First-principles data

Crystal  Symmetry  Method  Result
trigonal TlBiHgCl₆  P-31c  r2SCAN+rVV10  energy above hull (E_hull) 44 meV atom⁻¹; atomisation energy per atom 2.58 eV per atom; volumetric mass density 4.87 g/cm^3; formation energy with SOC -1.004 eV per atom
orthorhombic CsBa₂Au₅  Cmcm  r2SCAN  net spin moment 0.00 Bohr magnetons per atom